{"compound": "Ni2Mo3O8", "space_group": "P63mc, hexagonal", "method": "r2SCAN+U", "volume of the unit cell [Å³]": 284.2, "number of formula units Z": 2}
{"compound": "Sr2ZrTiO6", "space_group": "C2/m, monoclinic", "method": "MACE-MPA-0+D3(BJ) (machine-learned potential)", "volume of the unit cell [Å³]": 261.3, "number of formula units Z": 2}